Na2PtS2 (space group Cmc2_1) was studied in HSE06, where its computed direct band gap equals 2.81 eV.
CuGa2AsTe2 (space group I-4m2) was studied in HSE06, where its computed VBM–CBM gap equals 0.9 eV.